crystal, space group, method, result
tetragonal CoNiTa4, "I422, tetragonal", r2SCAN, formation energy relative to the convex hull 0.0 meV/atom; cohesive energy (E_coh) 7.09 eV/atom; N(EF) 0.96 per eV per atom; bare Sommerfeld coefficient 13.56 mJ/(mol K²); mass density 15.15 g/cc; formation enthalpy with spin-orbit coupling -0.232 eV/atom
KV2Br6, C2/m, r²SCAN+U+rVV10, formation energy relative to the convex hull 25 meV/atom; N(EF) 0.41 per eV per atom; bare Sommerfeld coefficient 8.73 mJ/(mol K²); mass density 3.76 g/cc
tetragonal MnNi15V4, "P4/mmm, tetragonal", r2SCAN, formation energy relative to the convex hull 43 meV/atom; cohesive energy (E_coh) 4.76 eV/atom; N(EF) 0.73 per eV per atom; bare Sommerfeld coefficient 34.6 mJ/(mol K²); mass density 8.60 g/cc
orthorhombic AsBi3Y4, "Cmmm, orthorhombic", r²SCAN+rVV10, formation energy relative to the convex hull 36 meV/atom; cohesive energy (E_coh) 4.79 eV/atom; N(EF) 0.12 per eV per atom; bare Sommerfeld coefficient 2.24 mJ/(mol K²); mass density 7.47 g/cc; formation enthalpy with spin-orbit coupling -1.267 eV/atom
hexagonal dicobalt silicide (Co2Si), "P-62m, hexagonal", PBEsol+DMFT, electronic specific heat coefficient 20.154 mJ/(mol K²)
monoclinic Au2Sr8Zn, "C2/m, monoclinic", r2SCAN, formation energy relative to the convex hull 85 meV/atom; cohesive energy (E_coh) 2.34 eV/atom; N(EF) 0.96 per eV per atom; bare Sommerfeld coefficient 25.0 mJ/(mol K²); mass density 4.48 g/cc; formation enthalpy with spin-orbit coupling -0.285 eV/atom
orthorhombic Ba3Rh, "Cmcm, orthorhombic", r²SCAN+rVV10, formation energy relative to the convex hull 42 meV/atom; cohesive energy (E_coh) 3.27 eV/atom; N(EF) 0.74 per eV per atom; bare Sommerfeld coefficient 6.96 mJ/(mol K²); mass density 5.09 g/cc
monoclinic Mg16SnZn12, "Cm, monoclinic", r2SCAN, formation energy relative to the convex hull 58 meV/atom; cohesive energy (E_coh) 1.74 eV/atom; N(EF) 0.32 per eV per atom; bare Sommerfeld coefficient 22.0 mJ/(mol K²); mass density 4.03 g/cc; formation enthalpy with spin-orbit coupling -0.072 eV/atom
PdUSe4, P2/m, r²SCAN+rVV10, formation energy relative to the convex hull 91 meV/atom; cohesive energy (E_coh) 4.39 eV/atom; N(EF) 0.44 per eV per atom; bare Sommerfeld coefficient 6.18 mJ/(mol K²); mass density 7.46 g/cc; formation enthalpy with spin-orbit coupling -0.858 eV/atom
rhombohedral AgAl2Zn4, "R-3m, rhombohedral", r2SCAN, formation energy relative to the convex hull 121 meV/atom; cohesive energy (E_coh) 2.18 eV/atom; N(EF) 0.30 per eV per atom; bare Sommerfeld coefficient 4.90 mJ/(mol K²); mass density 6.30 g/cc
tetragonal Ga3InP2Sb2, "P-4m2, tetragonal", PET-OMAD-S (machine-learned potential), lowest zone-center optical phonon frequency (negative if imaginary) 34.77 cm⁻¹; coefficient of linear expansion at 300 K averaged over the three principal axes 5.463 ppm/°C; mode-averaged Grüneisen parameter at T = 300 K 0.638; Cp at 300 K 186.24 J/(mol K); S at 298.15 K 282.56 J/(mol K)
YPd5As2, Immm, r2SCAN, formation energy relative to the convex hull 64 meV/atom; cohesive energy (E_coh) 4.45 eV/atom; N(EF) 0.54 per eV per atom; bare Sommerfeld coefficient 10.16 mJ/(mol K²); mass density 9.26 g/cc